First-principles data

crystal; symmetry; theory; computed bandgap [eV]
ScCoRhSn; F-43m, #216; r2SCAN; 0.00